Calculated properties

compound  space group  functional  result
Hg3Tl2Te4  C2/c  vdW-DF2  volume of the conventional unit cell 1436 Å³; number of atoms in the cell 36
LuYB2O6  R-3  r2SCAN0  conventional cell volume (hexagonal axes, 30 atoms) 343.8 Å³; volume per atom 11.46 Å³
Ti2InN  P63/mmc  PBEsol  volume of the conventional unit cell 112.2 Å³; number of formula units Z 2
Ca3(BO3)P  P63/mmc  r2SCAN  unit cell volume 262.4 Å³; number of formula units Z 2; volume per atom 16.40 Å³
bcc tin  -  optB88-vdW  unit cell volume (2 atoms) 59.92 Å³
Ga2AlSbAs2  C222  HSE06  unit cell volume (Z = 4) 483.6 Å³
gold  Fm-3m  WC  unit-cell volume 68.57 Å³; number of atoms in the cell 4
Fe2Mn5Cd2S10  C2  r2SCAN+rVV10  unit cell volume 827.3 Å³; number of formula units Z 2; volume per atom 21.77 Å³
SbNO  P21/c  PET-OMat-S (machine-learned potential)  unit cell volume (Z = 4) 147.0 Å³
CuCo2Hf2  P4/mbm  AM05  unit cell volume 146.1 Å³; number of formula units Z 2
nickel monoaluminide  R-3m  PET-OMat-S (machine-learned potential)  unit cell volume (hexagonal axes, 6 atoms) 72.10 Å³; volume per atom 12.02 Å³
TiYBr2Cl4  P1  r2SCAN+D3(BJ)  unit cell volume 228.9 Å³; number of formula units Z 1
AuYSrSe2S  Pm  SOGGA11  unit cell volume (12 atoms) 313.8 Å³
Al6N5P  P3m1  PBE+D3(BJ)  unit cell volume (12 atoms) 139.8 Å³
Au3W  Fm-3m  PET-OMat-S (machine-learned potential)  conventional cell volume (16 atoms) 276.3 Å³
HgInNaSc  P4/nmm  PBEsol  cell volume (Z = 2) 175.6 Å³; volume per atom 21.95 Å³